First-principles data

r²SCAN run on Fe₂NiAl₄ intermetallic (No. 139) (remark: metallic, and in good metals electrons carry most of the heat) finished: B/G = 1.51, longitudinal sound velocity = 6.92 km s⁻¹, shear wave velocity = 4.11 km s⁻¹, mean acoustic wave velocity = 4.55 km s⁻¹, Debye temperature TD = 568 K, κL,min = 1.5 W/m·K
r²SCAN run on La2ZnPtO6 (P21/c) finished: B/G = 3.03, longitudinal sound velocity = 5.34 km s⁻¹, shear wave velocity = 2.56 km s⁻¹, mean acoustic wave velocity = 2.88 km s⁻¹, Debye temperature TD = 368 K, κL,min = 1.1 W/m·K
r2SCAN+rVV10 run on C27H20Br2O3 (P1) finished: B/G = 2.97, longitudinal sound velocity = 3.24 km s⁻¹, shear wave velocity = 1.56 km s⁻¹, mean acoustic wave velocity = 1.76 km s⁻¹, Debye temperature TD = 239 K, κL,min = 0.74 W/m·K
r²SCAN run on ZrTi5N6 (C2/m) (remark: metallic, and in good metals electrons carry most of the heat) finished: B/G = 1.56, longitudinal sound velocity = 9.56 km s⁻¹, shear wave velocity = 5.62 km s⁻¹, mean acoustic wave velocity = 6.22 km s⁻¹, Debye temperature TD = 862 K, κL,min = 2.5 W/m·K
r2SCAN+rVV10 run on La₂WTe₆O₁₈ (No. 158) finished: B/G = 1.81, longitudinal sound velocity = 4.06 km s⁻¹, shear wave velocity = 2.29 km s⁻¹, mean acoustic wave velocity = 2.54 km s⁻¹, Debye temperature TD = 308 K, κL,min = 0.79 W/m·K
r2SCAN+rVV10 run on strontium indium oxide Sr₃InO (No. 15) (remark: metallic, and in good metals electrons carry most of the heat) finished: B/G = 2.34, longitudinal sound velocity = 3.31 km s⁻¹, shear wave velocity = 1.73 km s⁻¹, mean acoustic wave velocity = 1.93 km s⁻¹, Debye temperature TD = 182 K, κL,min = 0.37 W/m·K
r²SCAN run on strontium terbium sulfide SrTb₂S₄ (No. 62) finished: B/G = 1.85, longitudinal sound velocity = 4.56 km s⁻¹, shear wave velocity = 2.56 km s⁻¹, mean acoustic wave velocity = 2.85 km s⁻¹, Debye temperature TD = 290 K, κL,min = 0.63 W/m·K
r²SCAN run on titanium molybdenum silicide Ti₂MoSi₂ (No. 127) (remark: metallic, and in good metals electrons carry most of the heat) finished: B/G = 1.57, longitudinal sound velocity = 7.78 km s⁻¹, shear wave velocity = 4.57 km s⁻¹, mean acoustic wave velocity = 5.06 km s⁻¹, Debye temperature TD = 614 K, κL,min = 1.6 W/m·K
r2SCAN+rVV10 run on ScInS3 (Cmc21) finished: B/G = 2.05, longitudinal sound velocity = 4.27 km s⁻¹, shear wave velocity = 2.32 km s⁻¹, mean acoustic wave velocity = 2.59 km s⁻¹, Debye temperature TD = 270 K, κL,min = 0.61 W/m·K
r2SCAN+rVV10 run on C₁₆H₂₀CoN₁₄S₂ (No. 2) finished: B/G = 2.59, longitudinal sound velocity = 3.96 km s⁻¹, shear wave velocity = 2.00 km s⁻¹, mean acoustic wave velocity = 2.24 km s⁻¹, Debye temperature TD = 309 K, κL,min = 0.95 W/m·K
r²SCAN run on HfZr3Co4 (Pmmm) (remark: metallic, and in good metals electrons carry most of the heat) finished: B/G = 1.92, longitudinal sound velocity = 5.16 km s⁻¹, shear wave velocity = 2.86 km s⁻¹, mean acoustic wave velocity = 3.19 km s⁻¹, Debye temperature TD = 374 K, κL,min = 0.94 W/m·K
r²SCAN run on potassium neodymium iridium oxide K₂Nd₂IrO₇ (No. 167) finished: B/G = 2.05, longitudinal sound velocity = 4.75 km s⁻¹, shear wave velocity = 2.58 km s⁻¹, mean acoustic wave velocity = 2.88 km s⁻¹, Debye temperature TD = 350 K, κL,min = 0.92 W/m·K
r²SCAN run on Ti₃Mn intermetallic (No. 71) (remark: metallic, and in good metals electrons carry most of the heat) finished: B/G = 1.94, longitudinal sound velocity = 6.69 km s⁻¹, shear wave velocity = 3.70 km s⁻¹, mean acoustic wave velocity = 4.12 km s⁻¹, Debye temperature TD = 495 K, κL,min = 1.3 W/m·K
r²SCAN run on LaCu2GaSi (I4mm) (remark: metallic, and in good metals electrons carry most of the heat) finished: B/G = 1.74, longitudinal sound velocity = 5.15 km s⁻¹, shear wave velocity = 2.94 km s⁻¹, mean acoustic wave velocity = 3.27 km s⁻¹, Debye temperature TD = 373 K, κL,min = 0.90 W/m·K
r²SCAN run on Ti₃MoPd₂ intermetallic (No. 65) (remark: metallic, and in good metals electrons carry most of the heat) finished: B/G = 2.83, longitudinal sound velocity = 5.66 km s⁻¹, shear wave velocity = 2.77 km s⁻¹, mean acoustic wave velocity = 3.11 km s⁻¹, Debye temperature TD = 372 K, κL,min = 1.0 W/m·K
r²SCAN run on lanthanum titanium sulfide LaTi₄S₈ (No. 166) (remark: metallic, and in good metals electrons carry most of the heat) finished: B/G = 1.57, longitudinal sound velocity = 5.63 km s⁻¹, shear wave velocity = 3.30 km s⁻¹, mean acoustic wave velocity = 3.66 km s⁻¹, Debye temperature TD = 391 K, κL,min = 0.87 W/m·K